Computed values

r2SCAN+U predicts that tetragonal MnSnGeO6 [P4_2nm] has a modulus of the Mn atomic spin moment with SO coupling of 2.64 Bohr magnetons and a net spin magnetisation including spin-orbit coupling of 3.00 μB per formula unit.